DFT results

[the RPA on formation and cohesion (on r2SCAN's orbitals)] CaLaPt in Pnma: E_f (RPA) = -0.706 eV/atom